First-principles data

Within r2SCAN meta-GGA, Y$_{8}$Ge$_{5}$S (space group I$\bar{4}$) is found to have an electrons per atom (filled shells, S 3p) of 4.7 and a band centre from the Fermi level (filled shells, S 3p) of -5.13 eV.

Within r2SCAN meta-GGA, Ti$_{3}$NbIn$_{2}$ (space group P$\bar{3}$m1) is found to have an electrons per atom (filled shells, Ti 3d) of 2.8, a band centre from the Fermi level (filled shells, Ti 3d) of -1.21 eV, an electrons per atom (filled shells, Nb 4d) of 4.5, a band centre from the Fermi level (filled shells, Nb 4d) of -1.24 eV, an electrons per atom (filled shells, In 5s) of 1.1 and a band centre from the Fermi level (filled shells, In 5s) of -6.13 eV.

Within r2SCAN meta-GGA, CuNbS$_{3}$ (space group Cmcm) is found to have an electrons per atom (filled shells, Cu 3d) of 9.7, a band centre from the Fermi level (filled shells, Cu 3d) of -2.22 eV, an electrons per atom (filled shells, Nb 4d) of 3.9, an electrons per atom (filled shells, S 3p) of 4.5 and a band centre from the Fermi level (filled shells, S 3p) of -4.13 eV.

La$_{6}$CoIrAu$_{2}$ (space group P2$_{1}$/c) was studied in r2SCAN meta-GGA, where its electrons per atom (filled shells, Ir 5d) equals 8.0, its band centre from the Fermi level (filled shells, Ir 5d) equals -3.03 eV, its electrons per atom (filled shells, Au 5d) equals 9.5 and its band centre from the Fermi level (filled shells, Au 5d) equals -5.01 eV.

CoNb$_{3}$Se$_{8}$ (space group Pmm2) was studied in r2SCAN+rVV10, where its electrons per atom (filled shells, Co 3d) equals 7.7, its band centre from the Fermi level (filled shells, Co 3d) equals -2.16 eV, its electrons per atom (filled shells, Nb 4d) equals 4.1, its band centre from the Fermi level (filled shells, Nb 4d) equals -2.91 eV, its electrons per atom (filled shells, Se 4p) equals 4.3 and its band centre from the Fermi level (filled shells, Se 4p) equals -3.29 eV.

Within r2SCAN meta-GGA, Ba$_{3}$Ga$_{2}$Sn$_{2}$ (space group Immm) is found to have an electrons per atom (filled shells, Sn 5s) of 1.5, a band centre from the Fermi level (filled shells, Sn 5s) of -7.08 eV, an electrons per atom (filled shells, Sn 5p) of 3.6 and a band centre from the Fermi level (filled shells, Sn 5p) of -1.71 eV.

Within r2SCAN meta-GGA, K3NaMg2F9 (space group P-3m1) is found to have an electrons per atom (filled shells, K 3p) of 6.0, a band centre from the Fermi level (filled shells, K 3p) of -9.47 eV, an electrons per atom (filled shells, F 2p) of 5.8 and a band centre from the Fermi level (filled shells, F 2p) of -1.14 eV.

Within r2SCAN+U, Sr$_{4}$Fe$_{3}$MoO$_{12}$ (space group Im$\bar{3}$m) is found to have an electrons per atom (filled shells, Fe 3d) of 5.6, a band centre from the valence band top (filled shells, Fe 3d) of -5.93 eV, an electrons per atom (filled shells, Mo 4d) of 3.3, a band centre from the valence band top (filled shells, Mo 4d) of -5.58 eV, an electrons per atom (filled shells, O 2p) of 5.1 and a band centre from the valence band top (filled shells, O 2p) of -2.91 eV.

Within r2SCAN+rVV10, CsGdZnS$_{3}$ (space group Cmcm) is found to have an electrons per atom (filled shells, Cs 5p) of 6.0, a band centre from the valence band top (filled shells, Cs 5p) of -7.46 eV, an electrons per atom (filled shells, Gd 5d) of 1.9, an electrons per atom (filled shells, Gd 4f) of 7.1, a band centre from the valence band top (filled shells, Gd 4f) of -3.76 eV and an electrons per atom (filled shells, Zn 3d) of 10.

C$_{4}$H$_{11}$NO$_{4}$ (space group Pca2$_{1}$) was studied in r2SCAN+rVV10, where its electrons per atom (filled shells, N 2p) equals 3.0 and its band centre from the valence band top (filled shells, N 2p) equals -6.56 eV.

Ba$_{3}$NSe (space group C2/c) was studied in r2SCAN+rVV10, where its electrons per atom (filled shells, Ba 5p) equals 6.0, its band centre from the Fermi level (filled shells, Ba 5p) equals -13.94 eV, its electrons per atom (filled shells, N 2p) equals 4.7, its band centre from the Fermi level (filled shells, N 2p) equals -1.73 eV, its electrons per atom (filled shells, Se 4p) equals 5.3 and its band centre from the Fermi level (filled shells, Se 4p) equals -3.16 eV.

ScFeCoP$_{2}$ (space group I$\bar{4}$m2) was studied in r2SCAN meta-GGA, where its electrons per atom (filled shells, P 3p) equals 3.7 and its band centre from the Fermi level (filled shells, P 3p) equals -5.73 eV.

Within r2SCAN meta-GGA, CrMnInC (space group P$\bar{3}$m1) is found to have an electrons per atom (filled shells, In 5p) of 2.3, a band centre from the Fermi level (filled shells, In 5p) of -3.67 eV, an electrons per atom (filled shells, C 2p) of 3.4 and a band centre from the Fermi level (filled shells, C 2p) of -4.85 eV.

Within r2SCAN meta-GGA, Ba6Cu2Sn7 (space group C2/m) is found to have an electrons per atom (filled shells, Sn 5p) of 3.5 and a band centre from the Fermi level (filled shells, Sn 5p) of -1.50 eV.

Sc$_{4}$GeSe$_{2}$ (space group Cmcm) was studied in r2SCAN meta-GGA, where its electrons per atom (filled shells, Se 4p) equals 4.7 and its band centre from the Fermi level (filled shells, Se 4p) equals -5.18 eV.

Within r2SCAN meta-GGA, BaP$_{4}$O$_{11}$ (space group P2$_{1}$/c) is found to have an electrons per atom (filled shells, Ba 5p) of 5.9, a band centre from the valence band top (filled shells, Ba 5p) of -9.36 eV, an electrons per atom (filled shells, P 3p) of 1.1, a band centre from the valence band top (filled shells, P 3p) of -5.71 eV, an electrons per atom (filled shells, O 2p) of 5.0 and a band centre from the valence band top (filled shells, O 2p) of -2.84 eV.

Within r2SCAN meta-GGA, Ba$_{5}$Sb$_{2}$O$_{9}$(O$_{2}$) (space group C2/c) is found to have an electrons per atom (filled shells, O 2p) of 5.1 and a band centre from the valence band top (filled shells, O 2p) of -2.56 eV.

CaLaGa2 (space group Fm-3m) was studied in r2SCAN meta-GGA, where its electrons per atom (filled shells, La 5d) equals 2.4, its band centre from the Fermi level (filled shells, La 5d) equals -2.29 eV, its electrons per atom (filled shells, La 4f) equals 0.2, its band centre from the Fermi level (filled shells, La 4f) equals -0.87 eV, its electrons per atom (filled shells, Ga 4s) equals 1.4 and its band centre from the Fermi level (filled shells, Ga 4s) equals -5.95 eV.

TiTaCrRu (space group P4mm) was studied in r2SCAN meta-GGA, where its electrons per atom (filled shells, Ti 3d) equals 2.8, its band centre from the Fermi level (filled shells, Ti 3d) equals -1.85 eV, its electrons per atom (filled shells, Ta 5d) equals 3.9, its band centre from the Fermi level (filled shells, Ta 5d) equals -2.72 eV, its electrons per atom (filled shells, Cr 3d) equals 5.2 and its band centre from the Fermi level (filled shells, Cr 3d) equals -1.56 eV.

Sc$_{4}$NiC$_{2}$Bi (space group P$\bar{6}$m2) was studied in r2SCAN meta-GGA, where its electrons per atom (filled shells, Sc 3d) equals 1.8, its electrons per atom (filled shells, Ni 3d) equals 9.0, its band centre from the Fermi level (filled shells, Ni 3d) equals -1.65 eV, its electrons per atom (filled shells, C 2p) equals 3.5, its band centre from the Fermi level (filled shells, C 2p) equals -2.23 eV and its electrons per atom (filled shells, Bi 6s) equals 1.8.

Rb$_{2}$Cu$_{2}$CrS$_{4}$ (space group P4$_{2}$/mcm) was studied in r2SCAN meta-GGA, where its electrons per atom (filled shells, Rb 4p) equals 6.0, its band centre from the valence band top (filled shells, Rb 4p) equals -11.83 eV, its electrons per atom (filled shells, Cu 3d) equals 9.7, its band centre from the valence band top (filled shells, Cu 3d) equals -2.46 eV, its electrons per atom (filled shells, Cr 3d) equals 4.9 and its band centre from the valence band top (filled shells, Cr 3d) equals -3.03 eV.

Within r2SCAN meta-GGA, SnW2O8 (space group P2/c) is found to have an electrons per atom (filled shells, O 2p) of 4.8 and a band centre from the valence band top (filled shells, O 2p) of -2.31 eV.

Nb$_{12}$NiGa$_{3}$ (space group Pmmm) was studied in r2SCAN meta-GGA, where its electrons per atom (filled shells, Ga 4p) equals 2.3 and its band centre from the Fermi level (filled shells, Ga 4p) equals -2.76 eV.

KNaLiBr$_{3}$ (space group P2$_{1}$/m) was studied in r2SCAN+rVV10, where its electrons per atom (filled shells, K 3p) equals 6.0, its band centre from the valence band top (filled shells, K 3p) equals -11.81 eV, its electrons per atom (filled shells, Br 4p) equals 5.7 and its band centre from the valence band top (filled shells, Br 4p) equals -1.00 eV.